{"formula": "antifluorite Rb2Te", "sg": "Fm-3m", "xc": "DFT (r2SCAN)", "unit cell volume [Å³]": 625.6, "number of atoms in the cell": 12}
{"formula": "Hf₃MoN", "sg": "Pm3̄m, cubic", "xc": "DFT (PBEsol)", "unit cell volume (Z = 1) [Å³]": 83.27}
{"formula": "H4AlNF4", "sg": "I4/mcm", "xc": "PBE+D3(BJ)", "unit cell volume (40 atoms) [Å³]": 333.5}
{"formula": "Ag₂MgSnSTe₃", "sg": "Cc, monoclinic", "xc": "hybrid DFT (HSE06)", "unit cell volume [Å³]": 992.5, "number of atoms in the cell": 32}
{"formula": "hexagonal Laves phase MgIr₂", "xc": "DFT (r2SCAN)", "unit cell volume [Å³]": 193.6, "number of formula units Z": 4}
{"formula": "PbBiSe₃", "sg": "R3m, rhombohedral", "xc": "r2SCAN+rVV10", "unit cell volume (hexagonal axes) [Å³]": 423.8, "number of formula units Z": 3, "volume per atom [Å³]": 28.25}
{"formula": "MgBePbGeAs₄", "sg": "C2, monoclinic", "xc": "DFT (PBEsol)", "unit cell volume [Å³]": 1146, "number of formula units Z": 6}
{"formula": "Zr2InC MAX phase", "sg": "P63/mmc", "xc": "optB86b-vdW", "unit cell volume [Å³]": 145.5, "number of formula units Z": 2, "volume per atom [Å³]": 18.19}
{"formula": "RhBi3", "sg": "Pnma", "xc": "vdW-DF-cx", "unit cell volume [Å³]": 424.2, "number of atoms in the cell": 16}
{"formula": "CuTaVO₆", "sg": "P1, triclinic", "xc": "DFT (PBEsol)", "remark": "not the ground state; doubtful: the cells may differ in a second way, such as a distortion that only some of them made, so their differences needn't come from the stated change", "unit cell volume (9 atoms) [Å³]": 103.8, "volume per atom [Å³]": 11.54}
{"formula": "Cd₂Mg₂SSe₃", "sg": "Amm2, orthorhombic", "xc": "DFT (PBEsol)", "unit cell volume [Å³]": 418.9, "number of atoms in the cell": 16}
{"formula": "Ag₃Pd₃Te₈", "sg": "R3̄m, rhombohedral", "xc": "r2SCAN+rVV10", "unit cell volume (hexagonal axes) [Å³]": 1134, "number of atoms in the cell": 42}
{"formula": "La₃CoSi₂", "sg": "Pnma, orthorhombic", "xc": "DFT (r2SCAN)", "unit cell volume [Å³]": 611.3, "number of formula units Z": 4, "volume per atom [Å³]": 25.47}
{"formula": "half-Heusler ScAuSn", "sg": "F-43m", "xc": "DFT-LDA", "unit cell volume [Å³]": 256.4, "number of atoms in the cell": 12}
{"formula": "DyBiSbAsSe6", "sg": "P21/m", "xc": "r2SCAN+rVV10", "unit cell volume (Z = 2) [Å³]": 564.2}
{"formula": "cubic Mn3Ga", "sg": "Fm-3m", "xc": "hybrid DFT (HSE06)", "remark": "doubtful", "unit cell volume (Z = 4) [Å³]": 256.3, "volume per atom [Å³]": 16.02}
{"formula": "Ca₃Bi₂", "sg": "R3̄c, rhombohedral", "xc": "r2SCAN+rVV10", "unit cell volume (hexagonal axes, 30 atoms) [Å³]": 1154, "volume per atom [Å³]": 38.48}
{"formula": "Ag₄Pd₄Ge", "sg": "I4/mmm, tetragonal", "xc": "MACE-MPA-0 (machine-learned potential)", "unit cell volume (18 atoms) [Å³]": 296.1}
{"formula": "Ag₂In₃Sn₄", "sg": "C2/m, monoclinic", "xc": "DFT (r2SCAN)", "unit cell volume [Å³]": 454.3, "number of formula units Z": 2, "volume per atom [Å³]": 25.24}
{"formula": "BeCu₂GeSe₄", "sg": "I4̄2m, tetragonal", "xc": "r2SCAN+rVV10", "unit cell volume [Å³]": 320.7, "number of formula units Z": 2}
{"formula": "KGaSe₂", "sg": "C2/c, monoclinic", "xc": "DFT (r2SCAN)", "unit cell volume (Z = 4) [Å³]": 485.0}
{"formula": "Al₂Te₃", "sg": "I4₁md, tetragonal", "xc": "DFT (PBEsol)", "unit cell volume (20 atoms) [Å³]": 692.0}
{"formula": "antifluorite Rb₂O", "sg": "Fm3̄m, cubic", "xc": "PET-MAD-S 1.6 (machine-learned potential)", "unit cell volume [Å³]": 308.8, "number of atoms in the cell": 12, "volume per atom [Å³]": 25.73}
{"formula": "C₂₂H₂₆CdN₈O₆", "sg": "P1̄, triclinic", "xc": "r2SCAN+rVV10", "unit cell volume [Å³]": 565.7, "number of formula units Z": 1}